We ran r2SCAN+rVV10 on C10H16BrCuN4S2 (C2/c) and found that its electrons per atom (filled shells, N 2p) is 3.0, its band centre from the valence band top (filled shells, N 2p) is -6.87 eV, its electrons per atom (filled shells, H 1s) is 0.6, its band centre from the valence band top (filled shells, H 1s) is -6.72 eV, its electrons per atom (filled shells, Cu 3d) is 9.8 and its band centre from the valence band top (filled shells, Cu 3d) is -0.90 eV.
When monoclinic GaSrTeO5 (C2/c, No. 15) is calculated with DFT (r2SCAN), the electrons per atom (filled shells, Ga 4s) is 0.5, the band centre from the Fermi level (filled shells, Ga 4s) is -7.79 eV, the electrons per atom (filled shells, Ga 4p) is 0.8, the band centre from the Fermi level (filled shells, Ga 4p) is -5.58 eV, the electrons per atom (filled shells, Te 5s) is 1.2 and the band centre from the Fermi level (filled shells, Te 5s) is -9.91 eV.
When orthorhombic ZnAgLa (Imm2, No. 44) is calculated with DFT (r2SCAN), the electrons per atom (filled shells, Zn 3d) is 9.9 and the band centre from the Fermi level (filled shells, Zn 3d) is -7.28 eV.
When cubic Ni21Sb2P6 (Fm-3m, No. 225) is calculated with DFT (r2SCAN), the electrons per atom (filled shells, Ni 3d) is 8.9, the band centre from the Fermi level (filled shells, Ni 3d) is -2.27 eV, the electrons per atom (filled shells, Sb 5s) is 1.7, the band centre from the Fermi level (filled shells, Sb 5s) is -10.67 eV, the electrons per atom (filled shells, Sb 5p) is 3.5 and the band centre from the Fermi level (filled shells, Sb 5p) is -4.97 eV.
We ran DFT (r2SCAN) on cubic Zn4TaHf (F-43m, No. 216) and found that its electrons per atom (filled shells, Hf 5d) is 3.7, its band centre from the Fermi level (filled shells, Hf 5d) is -1.91 eV, its electrons per atom (filled shells, Ta 5d) is 4.5, its band centre from the Fermi level (filled shells, Ta 5d) is -1.60 eV, its electrons per atom (filled shells, Zn 3d) is 9.9 and its band centre from the Fermi level (filled shells, Zn 3d) is -7.48 eV.
We ran DFT (r2SCAN) on Ca3Ag3Al8 (Immm) and found that its electrons per atom (filled shells, Ag 4d) is 9.8, its band centre from the Fermi level (filled shells, Ag 4d) is -5.54 eV, its electrons per atom (filled shells, Al 3p) is 2.6 and its band centre from the Fermi level (filled shells, Al 3p) is -2.81 eV.
We ran DFT (r2SCAN) on monoclinic AuCuCa2 (P2_1/m, No. 11) and found that its electrons per atom (filled shells, Cu 3d) is 9.9, its band centre from the Fermi level (filled shells, Cu 3d) is -2.86 eV, its electrons per atom (filled shells, Au 5d) is 9.8 and its band centre from the Fermi level (filled shells, Au 5d) is -5.08 eV.
When Ti3CoIr2 (Cmmm) is calculated with DFT (r2SCAN), the electrons per atom (filled shells, Ti 3d) is 2.9, the band centre from the Fermi level (filled shells, Ti 3d) is -2.86 eV, the electrons per atom (filled shells, Co 3d) is 7.7, the band centre from the Fermi level (filled shells, Co 3d) is -2.81 eV, the electrons per atom (filled shells, Ir 5d) is 7.9 and the band centre from the Fermi level (filled shells, Ir 5d) is -4.04 eV.
When C4H8CdF4MoN2O4 (P3221) is calculated with r2SCAN+rVV10, the electrons per atom (filled shells, N 2p) is 3.6, the band centre from the valence band top (filled shells, N 2p) is -4.39 eV, the electrons per atom (filled shells, H 1s) is 0.5, the band centre from the valence band top (filled shells, H 1s) is -6.19 eV, the electrons per atom (filled shells, Cd 4d) is 10 and the band centre from the valence band top (filled shells, Cd 4d) is -5.92 eV.
When rhombohedral Ti4PdS8 (R-3m, No. 166) is calculated with DFT (r2SCAN), the electrons per atom (filled shells, Pd 4d) is 9.1, the band centre from the Fermi level (filled shells, Pd 4d) is -2.21 eV, the electrons per atom (filled shells, Ti 3d) is 2.6, the band centre from the Fermi level (filled shells, Ti 3d) is -3.58 eV, the electrons per atom (filled shells, S 3p) is 4.6 and the band centre from the Fermi level (filled shells, S 3p) is -3.70 eV.
We ran r2SCAN+rVV10 on monoclinic BiCdCs2H (P2_1/m, No. 11) and found that its electrons per atom (filled shells, Cs 5p) is 6.0, its band centre from the valence band top (filled shells, Cs 5p) is -9.39 eV, its electrons per atom (filled shells, Cd 4d) is 10, its band centre from the valence band top (filled shells, Cd 4d) is -8.54 eV, its electrons per atom (filled shells, Bi 6s) is 1.8 and its band centre from the valence band top (filled shells, Bi 6s) is -9.61 eV.
We ran DFT (r2SCAN) on orthorhombic RuLa3 (Cmcm, No. 63) and found that its electrons per atom (filled shells, La 5d) is 2.2, its band centre from the Fermi level (filled shells, La 5d) is -1.53 eV, its electrons per atom (filled shells, La 4f) is 0.2, its band centre from the Fermi level (filled shells, La 4f) is -1.50 eV, its electrons per atom (filled shells, Ru 4d) is 7.4 and its band centre from the Fermi level (filled shells, Ru 4d) is -2.12 eV.
When hexagonal RuTi6Sb2 (P-62m, No. 189) is calculated with DFT (r2SCAN), the electrons per atom (filled shells, Sb 5p) is 3.8 and the band centre from the Fermi level (filled shells, Sb 5p) is -3.90 eV.
When tetragonal MnLiKI4 (I-4, No. 82) is calculated with r2SCAN+U+rVV10, the electrons per atom (filled shells, K 3p) is 6.0, the band centre from the valence band top (filled shells, K 3p) is -12.93 eV, the electrons per atom (filled shells, Mn 3d) is 5.3, the band centre from the valence band top (filled shells, Mn 3d) is -3.78 eV, the electrons per atom (filled shells, I 5p) is 5.6 and the band centre from the valence band top (filled shells, I 5p) is -1.39 eV.
When monoclinic Na5GeAs3 (P2_1/c, No. 14) is calculated with DFT (r2SCAN), the electrons per atom (filled shells, Ge 4s) is 1.3, the band centre from the valence band top (filled shells, Ge 4s) is -8.94 eV, the electrons per atom (filled shells, Ge 4p) is 2.5, the electrons per atom (filled shells, As 4s) is 1.7, the band centre from the valence band top (filled shells, As 4s) is -9.67 eV and the electrons per atom (filled shells, As 4p) is 4.3.
When Ca2Rh3ZnGa4 (P-4m2) is calculated with DFT (r2SCAN), the electrons per atom (filled shells, Ga 4p) is 2.4 and the band centre from the Fermi level (filled shells, Ga 4p) is -2.98 eV.